First-principles data

1. orthorhombic C6H3ClN2O4 in P2_12_12_1, orthorhombic: r2SCAN+rVV10 mean Bader effective charge QB of C 0.14 e, mean Bader effective charge QB of H 0.14 e, mean Bader effective charge QB of O -0.47 e, mean Bader effective charge QB of N 0.39 e, mean Bader effective charge QB of Cl -0.18 e
2. monoclinic K2TeBr4I2 in C2/m, monoclinic: DFT (r2SCAN) mh* (harmonic average over directions) 1.240 m_0